Computed values

Co2NNiPd [P4/mmm] was studied in r2SCAN, where its electrons per atom (filled shells, Co 3d) equals 7.6, its band centre from the Fermi level (filled shells, Co 3d) equals -2.84 eV, its electrons per atom (filled shells, Ni 3d) equals 8.7, its band centre from the Fermi level (filled shells, Ni 3d) equals -2.23 eV, its electrons per atom (filled shells, Pd 4d) equals 9.4 and its band centre from the Fermi level (filled shells, Pd 4d) equals -2.90 eV. Ga3MnY2Zn4 [P-4m2] was studied in r2SCAN, where its bulk modulus equals 86 GPa.